formula & symmetry & system & theory & remark & result \\
\hline
ZrMo2O8 & Pmn21 & - & r2SCAN & - & α$_{e}$ 3.02; binding energy of the electron polaron 212 meV; polaron effective mass m*$_{p}$ (electron) 1.8 mₑ; hole Fröhlich parameter α$_{h}$ 5.62; ⟨ħω_LO⟩ 68 meV \\
β-AlIn$_{x}$Ga$_{1-x}$O$_{3}$ (x = 0.5)/β-(Al$_{x}$Ga$_{1-x}$)$_{2}$O$_{3}$ (x = 0.375) interface on β-Al$_{0.75}$Ga$_{1.25}$O$_{3}$(010) & - & - & a dielectric-dependent hybrid with spin–orbit coupling & - & conduction band discontinuity ΔE$_{c}$ (positive if higher in β-Al$_{0.75}$Ga$_{1.25}$O$_{3}$) 0.892 eV; theoretical bandgap of β-AlIn$_{0.5}$Ga$_{0.5}$O$_{3}$ 5.191 eV; theoretical bandgap of β-Al$_{0.75}$Ga$_{1.25}$O$_{3}$ 5.973 eV \\
HoHO & F-43m & - & r2SCAN & signs depend on the cell's orientation & linear electrooptic coefficient r41 (electronic only) -0.88 pm/V \\
LaI$_{3}$ & Cmcm, No. 63 & holes & r2SCAN with spin–orbit coupling & - & highest power factor normalised by the relaxation time at room temperature 3.9 ×10¹⁰ W/(m K² s); highest power factor normalised by the relaxation time at 600 K 11 ×10¹⁰ W/(m K² s); highest power factor normalised by the relaxation time at 900 K 18 ×10¹⁰ W/(m K² s) \\
Pca21 ZrO2(110) on R-3c IrF3(10-14) & - & - & r2SCAN+rVV10 & - & interfacial work of separation 3.40 J/m²; shortest interatomic distance across the interface 2.02 Å; interfacial dipole energy -2.75 eV \\
Ca8As5I & I-4 & - & r2SCAN with spin–orbit coupling & - & valence-band split-off energy 0.26 eV; spin splitting of the valence band 0.00 meV; conduction-electron spin splitting 2 meV \\
Hf$_{3}$TiSn$_{2}$C$_{2}$ & P3m1, No. 156 & - & r2SCAN & - & mean atoms-in-molecules (AIM) charge on Hf 1.62 e; mean atoms-in-molecules (AIM) charge on Ti 1.51 e; mean atoms-in-molecules (AIM) charge on Sn -0.96 e; mean atoms-in-molecules (AIM) charge on C -2.23 e \\
C$_{14}$H$_{11}$BrClNO & P$\bar{1}$, No. 2 & - & r2SCAN+rVV10 & - & m$_{e}$* (4° from [1$\bar{1}$1]) 1.7 mₑ; m$_{e}$* (27° from [11$\bar{1}$]) 6.8 mₑ \\
CsLiZrCl$_{6}$ & P$\bar{3}$1c, No. 163 & - & HSE06 & - & theoretical minimum direct band gap 5.12 eV; theoretical E$_{g}$ (with SOC) 5.11 eV \\
GeO2 & - & N migration by the interstitial mechanism, rutile, charge +1 & r2SCAN & this method missed its lab check & activation energy for 3D migration 0.93 eV \\
Zr2PtAl3 & R-3m & - & r2SCAN & - & shear modulus 93.8 GPa; Young's modulus of elasticity 232 GPa; Poisson coefficient 0.24; ρ 7.36 g/cm³; bulk modulus (K) 146 GPa; A$_{U}$ 0.01 \\
FeRuPt$_{4}$Ni$_{4}$ & P4mm, No. 99 & +0.75% (110) biaxial strain & HSEsol & - & theoretical band gap 0.0 eV \\
Ag$_{8}$Zn$_{3}$In$_{2}$ & P2/m, No. 10 & - & r2SCAN & - & R(450 nm) 77 %; R(550 nm) 78 %; R(633 nm) 79 %; R(650 nm) 79 % \\
C2/m SrBi2O4(100) on P-43m Cu3TaS4(110) & - & - & r2SCAN+rVV10 with HSE06 band edges & - & valence band discontinuity ΔE$_{v}$ (positive if higher in SrBi$_{2}$O$_{4}$) -1.06 eV; conduction band discontinuity ΔE$_{c}$ (positive if higher in SrBi$_{2}$O$_{4}$) -0.372 eV \\
CuAu2TaTe4 & P31 & - & r2SCAN's bands fitted to HSE06's (with spin-orbit coupling) & - & input bandgap (HSE06+SOC) 1.65 eV \\
Ir$_{3}$Mg$_{4}$ & R$\bar{3}$m, No. 166 & - & MGGAC & - & density of states within about 0.2 eV of the Fermi energy 0.724 states/eV per atom \\